Calculated properties

| Compound | Symmetry | Method | Result |
|---|---|---|---|
| PdPt2Au | R-3m | r2SCAN meta-GGA | Drude plasma energy ħΩ_p 6.48 eV; v_F,rms 4.80 ×10⁵ m/s; resistivity–mean free path product (ρλ) 6.62 ×10⁻¹⁶ Ω m²; lowest Drude plasma frequency 5.27 eV; largest intraband plasma frequency 7.00 eV; resistivity–mean free path product along the best axis 5.71 ×10⁻¹⁶ Ω m² |
| magnesium cobalt fluoride MgCoF6 | R-3 | r²SCAN+U | Mg root mean square displacement (1D RMSD) at 298 K 0.086 Å; Co root mean square displacement (1D RMSD) at 298 K 0.073 Å; F root mean square displacement (1D RMSD) at 298 K 0.103 Å |